Computed values

MgNiO2 [R-3m], temperature: 300 / HSE06 / share of the heat-carrying phonons' scattering that is by four-phonon collisions at 300 K by the Boltzmann equation in HSE06: 6.1 % / free path beyond which half of the heat is carried at 300 K by the Boltzmann equation in HSE06: 45.3 nm